Calculated properties

formula & space group & functional & result \\
\hline
Ni5Fe4Ge3 & No. 119 & r²SCAN & volume of the unit cell (Z = 2) 280.6 Å³ \\
Ni3Pt2Fe3 & No. 99 & PBEsol & volume of the unit cell 96.48 Å³; number of formula units Z 1 \\
PbHf3Ba4O12 & No. 123 & AM05 & volume of the unit cell (20 atoms) 292.4 Å³ \\
In2PtCo2Pd & No. 156 & r²SCAN & volume of the unit cell 94.91 Å³; number of atoms in the cell 6 \\
Mo4P3Te2 & No. 160 & optB88-vdW & volume of the unit cell (hexagonal axes, 27 atoms) 491.9 Å³; volume per atom 18.22 Å³ \\
Al2AuPt & No. 225 & PET-OMAD-S (machine-learned potential) & volume of the unit cell (Z = 4) 240.9 Å³ \\
Zn2GeTe4 & No. 121 & r2SCAN+rVV10 & volume of the unit cell 422.9 Å³; number of atoms in the cell 14 \\
germanium carbide (GeC) & No. 194 & LDA & volume of the unit cell (4 atoms) 62.04 Å³; volume per atom 15.51 Å³ \\
ScPt5P & P4/mmm & r²SCAN & volume of the unit cell 108.7 Å³; number of formula units Z 1; volume per atom 15.53 Å³ \\
Al4CoAg5 & No. 123 & BEEF-vdW & volume of the unit cell (Z = 1) 167.1 Å³; volume per atom 16.71 Å³ \\
Al3Pt2 & No. 194 & r²SCAN & volume of the unit cell (Z = 2) 169.6 Å³ \\
HfTaB4 & Pmmm & WC & volume of the unit cell 56.47 Å³; number of atoms in the cell 6 \\
Ga4N2PSb & No. 160 & r2SCAN+rVV10 & volume of the unit cell (hexagonal axes) 412.1 Å³; number of atoms in the cell 24; volume per atom 17.17 Å³ \\
Na2Te & Pnma & PBE & volume of the unit cell (12 atoms) 358.5 Å³ \\
MoWS4 & No. 10 & LDA & volume of the unit cell 99.58 Å³; number of formula units Z 1; volume per atom 16.60 Å³ \\
cubic HfO2 & Fm-3m & WC & volume of the unit cell 128.7 Å³; number of atoms in the cell 12 \\